Computed values

1. β-cristobalite silicon dioxide in I-42d: BKS (force field) (remark: doubtful) unit cell volume (Z = 4) 203.1 Å³, volume per atom 16.93 Å³
2. CsSr2Cl5 in P4/mmm: r2SCAN+rVV10 volume of the unit cell (Z = 1) 345.4 Å³
3. TiMoN in P4/nmm: PET-OMAD-S (machine-learned potential) conventional cell volume 69.14 Å³, number of atoms in the cell 6
4. Pt2NiGe3 in R3m: DFT-PBEsol conventional cell volume (hexagonal axes) 302.4 Å³, number of atoms in the cell 18, volume per atom 16.80 Å³
5. K2Sb4O11 in C2/m: DFT-r2SCAN unit cell volume 1060 Å³, number of atoms in the cell 68
6. Nb2W2S5TeSe2 in Pm: r2SCAN+D3(BJ) volume of the unit cell 244.8 Å³, number of formula units Z 1
7. WBSe3 in R3m: HSE06+D3 unit cell volume (hexagonal axes, Z = 6) 525.0 Å³
8. IrCu3Al8 in C222: DFT-PBE volume of the conventional unit cell (24 atoms) 365.6 Å³
9. LaGa5Al2O12 in R3: MACE-MPA-0 (machine-learned potential) conventional cell volume (hexagonal axes) 625.7 Å³, number of formula units Z 3, volume per atom 10.43 Å³
10. Zr3Re10N20 in Pnnm: DFT-r2SCAN volume of the conventional unit cell 760.3 Å³, number of formula units Z 2
11. RbLi(NO3)2 in R-3: DFT-r2SCAN unit cell volume (hexagonal axes) 397.2 Å³, number of atoms in the cell 30, volume per atom 13.24 Å³
12. rhombohedral perovskite barium cerate: DFT-r2SCAN volume of the conventional unit cell (hexagonal axes) 515.1 Å³, number of atoms in the cell 30, volume per atom 17.17 Å³